DFT results

MnFe2PtN (P4/mmm)
functional: r2SCAN
unscreened Drude plasma energy: 3.60 eV
unscreened plasma energy (minimum over polarisation directions): 3.45 eV
lowest plasmon frequency: 18.89 eV
opaque-surface solar absorptance α_sol: 48 %
VLT (10 nm film): 25 %
spectral width of the hyperbolic regime: 0.00 eV

Nb4GaSnC2 (P-6m2)
functional: r2SCAN
unscreened Drude plasma energy: 4.82 eV
unscreened plasma energy (minimum over polarisation directions): 2.61 eV
lowest plasmon frequency: 18.16 eV
opaque-surface solar absorptance α_sol: 43 %
VLT (10 nm film): 25 %
spectral width of the hyperbolic regime: 0.00 eV

B2 CuPd
functional: r2SCAN
unscreened Drude plasma energy: 6.04 eV
plasmonic figure of merit −ε′/ε″ at 633 nm: 0.39
opaque-surface solar absorptance α_sol: 36 %
VLT (10 nm film): 25 %
avg. Im ε_inter for λ from 800 to 2500 nm: 23

Fe₈Cr (I4/mmm, tetragonal)
functional: r2SCAN
unscreened Drude plasma energy: 4.67 eV
unscreened plasma energy (minimum over polarisation directions): 4.56 eV
lowest plasmon frequency: 9.10 eV
plasmonic figure of merit −ε′/ε″ at 633 nm: 0.02
opaque-surface solar absorptance α_sol: 38 %
VLT (10 nm film): 18 %

TaV5Mo6 (Immm)
functional: r2SCAN
unscreened Drude plasma energy: 7.30 eV
unscreened plasma energy (minimum over polarisation directions): 6.88 eV
lowest plasmon frequency: 11.20 eV
plasmonic figure of merit −ε′/ε″ at 633 nm: 0.03
opaque-surface solar absorptance α_sol: 33 %
VLT (10 nm film): 15 %

Hf6In2N (Fm-3m)
functional: r2SCAN
unscreened Drude plasma energy: 2.14 eV
lowest plasmon frequency: 14.88 eV
opaque-surface solar absorptance α_sol: 45 %
VLT (10 nm film): 27 %
avg. Im ε_inter for λ from 800 to 2500 nm: 41

Nb₄BSe₅ (C2/m, monoclinic)
functional: r2SCAN
unscreened Drude plasma energy: 2.19 eV
unscreened plasma energy (minimum over polarisation directions): 0.82 eV
lowest plasmon frequency: 20.98 eV
opaque-surface solar absorptance α_sol: 55 %
VLT (10 nm film): 33 %
spectral width of the hyperbolic regime: 0.04 eV

CdHg₂La (Fm-3m, cubic)
functional: r2SCAN
unscreened Drude plasma energy: 5.98 eV
lowest plasmon frequency: 9.14 eV
plasmonic figure of merit −ε′/ε″ at 633 nm: 1.1
opaque-surface solar absorptance α_sol: 32 %
VLT (10 nm film): 40 %
avg. Im ε_inter for λ from 800 to 2500 nm: 38

GaNb₅B₂ (I4/mcm, tetragonal)
functional: r2SCAN
unscreened Drude plasma energy: 2.69 eV
unscreened plasma energy (minimum over polarisation directions): 2.32 eV
lowest plasmon frequency: 20.77 eV
opaque-surface solar absorptance α_sol: 44 %
VLT (10 nm film): 21 %
spectral width of the hyperbolic regime: 0.00 eV

YRu4P2 (P42/mnm)
functional: r2SCAN
unscreened Drude plasma energy: 2.90 eV
unscreened plasma energy (minimum over polarisation directions): 2.69 eV
lowest plasmon frequency: 20.90 eV
opaque-surface solar absorptance α_sol: 41 %
VLT (10 nm film): 15 %
spectral width of the hyperbolic regime: 0.00 eV

Sc₂BiTeO₈ (Cmmm, orthorhombic)
functional: r2SCAN
unscreened Drude plasma energy: 2.65 eV
unscreened plasma energy (minimum over polarisation directions): 0.24 eV
lowest plasmon frequency: 1.89 eV
threshold photon energy ħω_ib for interband absorption: 2.14 eV
photon-energy span of the clear window above the plasmon: 0.26 eV
opaque-surface solar absorptance α_sol: 73 %

TmAu2 (I4/mmm)
functional: r2SCAN
unscreened Drude plasma energy: 5.18 eV
unscreened plasma energy (minimum over polarisation directions): 5.13 eV
lowest plasmon frequency: 11.28 eV
opaque-surface solar absorptance α_sol: 47 %
VLT (10 nm film): 23 %
spectral width of the hyperbolic regime: 0.00 eV